{"compound": "BiInV2O8", "space_group": "No. 164", "method": "DFT-r2SCAN", "6s orbital population per Bi atom (occupied states)": 1.8, "mean energy of the filled bismuth 6s states measured from the valence band edge [eV]": -8.19, "6p orbital population per Bi atom (occupied states)": 1.1, "mean energy of the filled bismuth 6p states measured from the valence band edge [eV]": -3.70, "5s orbital population per In atom (occupied states)": 0.5, "mean energy of the filled indium 5s states measured from the valence band edge [eV]": -5.50}
{"compound": "Na3PaI6Br2", "space_group": "C2/m", "method": "r2SCAN+rVV10", "mean energy of the filled bromine 4p states measured from the valence band edge [eV]": -0.64}